Calculated properties

PBEsol+DMFT run on Co₄N₃ [I4/mmm, no. 139] finished: linear specific heat coefficient γ = 25.389 mJ/(mol K²)